DFT results

tetragonal strontium oxyorthosilicate (Sr3SiO5) (space group No. 140) by rigid-ion Morse (force field) => unit cell volume (36 atoms) 529.1 Å³, volume per atom 14.70 Å³
3R-calcium disilicide (space group No. 166) by DFT (PBEsol) => unit cell volume (hexagonal axes, 9 atoms) 197.9 Å³
trigonal Cs2WF6 (space group No. 164) by r2SCAN+U => unit cell volume (Z = 1) 172.3 Å³
triclinic C32H26N2O4 (space group No. 2) by r2SCAN+rVV10 => unit-cell volume 546.6 Å³, number of atoms in the cell 64, volume per atom 8.540 Å³
RhIr4Cd2SiB2 (space group P4/mbm) by DFT (r2SCAN) => unit cell volume (20 atoms) 262.0 Å³
tetragonal PrRu2In2B (space group No. 123) by DFT (PBE) => unit-cell volume 112.6 Å³, number of atoms in the cell 6
rhombohedral GaAl6As6P (space group No. 160) by MACE-MPA-0 (machine-learned potential) => cell volume V (hexagonal axes) 966.7 Å³, number of atoms in the cell 42, volume per atom 23.02 Å³
triclinic RbAuSe2O8 (space group No. 2) by MACE-MPA-0+D3(BJ) (machine-learned potential) => volume of the conventional unit cell 207.2 Å³, number of atoms in the cell 12
Ir2Rh4Al3Ge3 (space group Pmmm) by DFT (r2SCAN) => unit-cell volume (Z = 1) 165.6 Å³
SrBi3 (space group Pm-3m) by r2SCAN+rVV10 => conventional cell volume (Z = 1) 126.4 Å³, volume per atom 31.61 Å³
rhombohedral Be2Zn3Se2Te3 (space group No. 160) by DFT (r2SCAN) => cell volume V (hexagonal axes) 718.5 Å³, number of formula units Z 3
HgCdSTe (space group P3m1) by DFT (r2SCAN) => unit-cell volume 122.3 Å³, number of formula units Z 1
tetragonal barium titanium oxide (space group No. 99) by DFT (r2SCAN) => volume of the conventional unit cell 64.95 Å³, number of atoms in the cell 5
monoclinic Zn3GeO4 (space group No. 8) by DFT (PBE) => unit cell volume 215.2 Å³, number of atoms in the cell 16, volume per atom 13.45 Å³
rhombohedral BaHfBi2 (space group No. 166) by r2SCAN+SOC => volume of the conventional unit cell (hexagonal axes, Z = 3) 408.6 Å³
Nowotny–Juza lithium zinc arsenide by DFT (PBEsol) => unit-cell volume 203.6 Å³, number of atoms in the cell 12, volume per atom 16.96 Å³
monoclinic HfTaSe2Te2 (space group No. 10) by BEEF-vdW => unit cell volume 166.3 Å³, number of atoms in the cell 6
trigonal ScGe4Te2 (space group No. 164) by DFT (r2SCAN) => unit cell volume 377.2 Å³, number of formula units Z 2
trigonal Tl4Mg3Mn2S7 (space group No. 156) by DFT (r2SCAN) => unit cell volume (16 atoms) 385.3 Å³
rhombohedral CaAuAl4Ge2 (space group No. 166) by r2SCAN+rVV10+SOC => conventional cell volume (hexagonal axes, Z = 3) 481.2 Å³
monoclinic ordered In0.25Ga0.75Te (space group No. 6) by r2SCAN+rVV10 => unit cell volume 764.6 Å³, number of atoms in the cell 24
ThCN (space group C2/m) by DFT (r2SCAN) => unit cell volume 204.6 Å³, number of atoms in the cell 12
hexagonal Nb3TiSi2Sn2 (space group No. 187) by hybrid DFT (HSE06) => volume of the unit cell 299.6 Å³, number of atoms in the cell 16
Mg5Y (space group P4/mmm) by MEAM (force field) (remark: doubtful: it relaxed to a cell whose proportions differ from the given one's by over 8%) => volume of the conventional unit cell 144.2 Å³, number of formula units Z 1, volume per atom 24.04 Å³